DFT results

ThAuSi in P6̄m2 by r²SCAN → net magnetic moment 0.00 μB per formula unit
Cr₂NiAu in P4/mmm by GGA-PBEsol → total magnetic moment per formula unit 0.00 Bohr magnetons
FrGd₂CuS₄ in Cmcm by r2SCAN+rVV10 → net moment 0.00 μB/formula unit
Pt₂Co₃Ni₃ in P4mm by GGA-PBE (remark: another spin order may be lower) → net moment 7.90 μB/formula unit
Na₃Er₄CuPd₂₄O₃₂ in Imm2 by HSE (remark: 4f moments left out) → magnetic moment per formula unit 0.00 μB
cubic Laves phase ScCo₂ by BEEF-vdW → net magnetic moment 1.9 μB per formula unit
Er₃CuGa₃ in C2/m by r²SCAN (remark: 4f moments left out) → magnetic moment per formula unit 0.00 μB
Nb₃Ge₂ in P4/mbm by r²SCAN → total magnetic moment 0.00 μB per formula unit